Simulation summary

r2SCAN meta-GGA gives Be31InTe32 (No. 215) a formation energy of -0.43 eV per atom.
r2SCAN meta-GGA gives Rb2NpRu3O12 (No. 3) a formation energy of -1.67 eV per atom.
r2SCAN meta-GGA gives NaCeS2 (No. 166) a formation energy of -2.09 eV per atom.
r2SCAN+rVV10 predicts that Cs2BaCu2Cl6 (No. 12) has a formation energy of -1.85 eV per atom.
In experiments on TaC (Fm-3m), the formation enthalpy is -144.1 kJ/mol (298 K). r2SCAN+rVV10 gives TaC (No. 194) a formation energy of -0.71 eV per atom.
DFT-LDA predicts that TaMnCoRh (I-4m2) (remark: doubtful: it includes the strain energy of another functional's geometry) has a formation energy of -0.21 eV per atom.
DFT-LDA predicts that Ru5Ni2Si2Ge2 (P3m1) has a formation energy of -0.20 eV per atom.
r2SCAN meta-GGA predicts that Ca2Pd5Zn4 (Fmmm) has a formation energy of -0.59 eV per atom.